Simulation summary

C10H8N4O14SYb2 (space group C2/c) | r²SCAN+rVV10 | magnetic moment 2.00 μB per formula unit
MnFe4SiB2 (space group I4/mcm, tetragonal) | r2SCAN meta-GGA | magnetic moment 11.05 μB per formula unit
Sc3S2Cl2 (space group R-3m, rhombohedral) | r2SCAN meta-GGA | magnetic moment 0.00 μB per formula unit
Al3B2P5O20 (space group P2_1, monoclinic) | r2SCAN meta-GGA | magnetic moment 0.00 μB per formula unit